Calculated properties

Q: What does DFT-HSE06 give for a Mg atom occupying a Ga lattice site (Mg_Ga) in ordered In₀.₅Ga₁.₅O₃ (space group P1̄) (site 2i at 0.42 0.69 0.82)?
A: The transition level above valence band (+1/0) is 0.60 eV, the transition level below conduction band (+1/0) is 3.16 eV, the transition level above valence band (0/-1) is 0.84 eV and the transition level below conduction band (0/-1) is 2.92 eV.

Q: What does DFT-HSE06 give for a P atom occupying a Si lattice site (P_Si) in SiSeS (space group Cmmm)?
A: The transition level above valence band (+1/0) is 1.71 eV, the transition level below conduction band (+1/0) is 1.33 eV, the transition level above valence band (0/-1) is 1.89 eV and the transition level below conduction band (0/-1) is 1.15 eV.